Computed values

ZnCuP2O7 in P-1, no. 2 (300 K) was studied in r2SCAN, where its lattice thermal conductivity within one 100 nm grain (a) equals 4.0 W/(m K), its lattice thermal conductivity within one 100 nm grain (b) equals 4.0 W/(m K) and its lattice thermal conductivity within one 100 nm grain (c) equals 2.2 W/(m K).
Within r2SCAN, SrCa5O6 in C2/m (-1.5% biaxial strain in the (001) plane) is found to have a lattice constant a of 5.865 Å, a lattice constant b of 10.16 Å, a lattice constant c of 5.986 Å, a density of 3.783 g/cm³, a mean distance to the nearest neighbour of 2.363 Å and a shortest distance from Sr to its first shell of neighbours of 2.477 Å.
Within r2SCAN, Sn4IrNi in P4/mmm, no. 123 is found to have an interband ε2 (0.5 eV) of 44, an interband ε2 (0.75 eV) of 30, an interband ε2 (1 eV) of 25, an interband ε2 (1.25 eV) of 25, an interband ε2 (1.5 eV) of 20 and an interband ε2 (2 eV) of 19.
Within HSE06, Tl2Sr3Br8 in C2/m is found to have a computed band gap of 4.86 eV.
Within r2SCAN+D4, BiSb in R3m is found to have a formation energy of -0.01 eV per atom.
P3221 SiO2(10-10) on Cmc21 Mg2PN3(100) was studied in r2SCAN+rVV10, where its shortest distance across equals 1.73 Å.
strontium metaborate in Cccm, no. 66 was studied in r2SCAN, where its quadrupole coupling size (B) equals 0.215 MHz and its highest NQR line (B) equals 0.112 MHz.
Pd2SrGe in R-3m, no. 166 was studied in r2SCAN, where its quadrupole coupling size (Pd) equals 154 MHz, its highest NQR line (Pd) equals 46.3 MHz, its field gradient Vzz (Ge) equals 9.96 ×10²¹ V/m², its field gradient's asymmetry (Ge) equals 0.00, its quadrupole coupling size (Ge) equals 47.2 MHz and its highest NQR line (Ge) equals 7.87 MHz.
Within PBEsol, InSbO3 in R3m, no. 160 is found to have a lowest optical phonon at the zone centre (negative if imaginary) of 128.7 cm⁻¹, a mean electronic relative permittivity of 4.526, a long-wavelength refractive index (mean over directions) of 2.127 and a birefringence (extraordinary less ordinary index) of -0.075.
CuAsS in Pmn21, no. 31 was studied in PBEsol, where its lowest optical phonon at the zone centre (negative if imaginary) equals 77.64 cm⁻¹, its electron-phonon coupling constant λ equals 0.558 and its electrons' mean free path at 300 K equals 5.154 nm.
Within r2SCAN+U+rVV10, CrCs2Cl4F2 in C2/m, no. 12 is found to have a mean Bader charge (Cs) of 0.89 e, a mean Bader charge (Cr) of 2.00 e, a mean Bader charge (Cl) of -0.61 e and a mean Bader charge (F) of -0.66 e.
Within r2SCAN+rVV10, Hg4SiO4 in P-1, no. 2 is found to have a formation energy of -1.21 eV per atom.
Within r2SCAN, the (210) surface of Lu2IrIn in Fm-3m is found to have a work function of 3.55 eV.
Hf6GeSb2 in P-62m was studied in r2SCAN, where its elastic constant (C11) equals 223 GPa, its elastic constant (C12) equals 104 GPa, its elastic constant (C13) equals 85.1 GPa, its elastic constant (C33) equals 202 GPa and its elastic constant (C44) equals 71.2 GPa.
Within vdW-DF2, Nb2TaN3 in Amm2, no. 38 is found to have a formation energy of -1.10 eV per atom.
CoRa2F6 in I4/mmm, no. 139 was studied in HSE06, where its sizes of the largest moments within atomic spheres (Co) equals 2.60 μB.